Computed values

Rb2LiVSe4 in Fddd
functional: r2SCAN+rVV10
CBM effective mass: 1.90 m_0

MgRh2NiC in P4/mmm, -2.4% biaxial strain parallel to (110)
functional: DFT-PBEsol
remark: without LO-TO splitting
highest phonon wavenumber at q = 0 (without LO–TO splitting): 668 cm-1

CuSc7S5 in Cmcm
functional: DFT-r2SCAN
electric field gradient V_zz at Cu: -3.37 ×10²¹ V/m²
quadrupole asymmetry parameter for copper: 0.13
absolute value of the nuclear quadrupole coupling constant of copper: 17.9 MHz
highest Cu NQR frequency: 8.98 MHz

YFeB2O6 in R-3
functional: PBEsol+SOC
remark: not the ground state
maximum atom-resolved spin moment: 4.055 μ_B
largest orbital moment magnitude on any atom: 0.018 μ_B

ordered Zr0.5Ti0.5NiSn in Pm
functional: DFT-r2SCAN
ratio of bulk modulus to shear modulus: 1.72
speed of sound (longitudinal): 5.61 km s⁻¹
transverse speed of sound: 3.21 km s⁻¹
average sound velocity: 3.56 km s⁻¹
Debye temperature T_D: 404 K
minimum phonon thermal conductivity: 0.97 W/mK

CuIn2PS2 in I-4m2
functional: r2SCAN + spin-orbit coupling
spin-orbit split-off energy: 0.059 eV
VB spin splitting: 13 meV
valence-band spin-splitting coefficient α: 0.28 eV Å
spin splitting of the conduction band: 0.00 meV
conduction-band spin-splitting constant α: 0.17 eV Å

LaNiRhAsP in P4/nmm
functional: DFT-r2SCAN
La 5d projected DOS at the Fermi level (states/eV per La atom): 0.21
La 4f projected DOS at the Fermi level (states/eV per La atom): 0.041
Ni 3d projected DOS at the Fermi level (states/eV per Ni atom): 0.18
Rh 4d projected DOS at the Fermi level (states/eV per Rh atom): 0.67
As 4s projected DOS at the Fermi level (states/eV per As atom): 0.014
As 4p projected DOS at the Fermi level (states/eV per As atom): 0.10

MgZn2Se3 in Cmc21
functional: r2SCAN+D3(BJ)
calculated energy gap: 2.42 eV

ordered HgTe0.2Se0.8 in P3m1
functional: r2SCAN+rVV10
enthalpy of formation: -0.20 eV atom⁻¹

SrCaSiO4 in P21/m, (010) surface plane, O termination above SrCaSiO2, from the bulk band edges
functional: DFT-HSE06
surface ionization potential (IP): 7.81 eV

Ba3SrO4 in Cmmm, F on O's site, site 4i at 0 0.26 0, in the growth that favours it most
functional: r2SCAN with HSE06 band edges
remark: further charges may be stable
defect formation energy E^f for a mid-gap Fermi level: -1.31 eV

LiNdTiO4 in P4/nmm
functional: DFT-r2SCAN
remark: 4f levels left out
calculated energy gap: 2.86 eV

MgSnF6 in C2/m
functional: DFT-PBEsol
lowest q = 0 optical phonon frequency ν_opt (minus sign if imaginary): -32.47 cm-1
orientationally averaged electronic relative permittivity ε_r,∞: 2.040
static refractive index n(0) averaged over directions: 1.428

C18H17ClFNOS in P21
functional: r2SCAN+rVV10
absolute value of the nuclear quadrupole coupling constant of nitrogen: 4.92 MHz
highest N NQR frequency: 3.94 MHz
electric field gradient V_zz at S: -26.4 ×10²¹ V/m²
quadrupole asymmetry parameter for sulfur: 0.59
absolute value of the nuclear quadrupole coupling constant of sulfur: 44.3 MHz
highest S NQR frequency: 23.4 MHz

ScNi3B in Pm-3m
functional: DFT-r2SCAN
total magnetic moment per atom: 0.00 μB/atom

CdSi in Cmcm
functional: DFT-HSE06
remark: doubtful: it includes the strain energy of another functional's geometry
enthalpy of formation: 0.30 eV atom⁻¹